Formula & Symmetry & Theory & Result \\
\hline
delta-TaON & - & r2SCAN & unit-cell volume 157.0 Å³; number of atoms in the cell 12 \\
ordered VS$_{1.75}$Se$_{0.25}$ & R3m, rhombohedral & PBE & unit-cell volume (hexagonal axes, 36 atoms) 650.4 Å³; volume per atom 18.07 Å³ \\
A-site-ordered perovskite SrCu$_{3}$Fe$_{4}$O$_{12}$ & - & r2SCAN & unit-cell volume 386.0 Å³; number of formula units Z 2 \\
Mg$_{2}$Cd$_{2}$SSe$_{2}$Te & Amm2, orthorhombic & PET-OMat-S (machine-learned potential) & unit-cell volume (16 atoms) 464.5 Å³ \\
TiPdPt14 & P4/mmm & r2SCAN & unit-cell volume (16 atoms) 243.2 Å³ \\
IrPtSi$_{2}$ & Pmn2$_{1}$, orthorhombic & r2SCAN & unit-cell volume (Z = 2) 117.0 Å³ \\
Si3Ge3N8 & R-3m & HSE06 & unit-cell volume (hexagonal axes) 376.3 Å³; number of atoms in the cell 42; volume per atom 8.960 Å³ \\
LiMnBr4 & I-4 & PET-OMat-S (machine-learned potential) & unit-cell volume 415.7 Å³; number of atoms in the cell 12 \\
MnCoNi$_{2}$ & I4/mmm, tetragonal & r2SCAN & unit-cell volume 90.96 Å³; number of atoms in the cell 8 \\
ordered GaP$_{0.5}$As$_{0.5}$ & Ima2, orthorhombic & GFN1-xTB (tight binding) & unit-cell volume 741.4 Å³; number of atoms in the cell 32 \\
Li$_{2}$PuCl$_{6}$ & P4$_{2}$/mnm, tetragonal & r2SCAN & unit-cell volume 436.0 Å³; number of atoms in the cell 18 \\
IrRu & C2/m, monoclinic & r2SCAN & unit-cell volume 110.8 Å³; number of atoms in the cell 8 \\
Ca6Hg5Tl & Immm & r²SCAN+rVV10 & unit-cell volume 631.0 Å³; number of formula units Z 2; volume per atom 26.29 Å³ \\
Li$_{3}$BiTe$_{3}$ & R3c, rhombohedral & r²SCAN+rVV10 & unit-cell volume (hexagonal axes, 42 atoms) 1189 Å³; volume per atom 28.30 Å³ \\
PdGa$_{2}$Se$_{4}$ & C2/m, monoclinic & r²SCAN+rVV10 & unit-cell volume (14 atoms) 318.8 Å³ \\
ScAu & Pm-3m & r2SCAN & unit-cell volume (Z = 1) 38.76 Å³; volume per atom 19.38 Å³ \\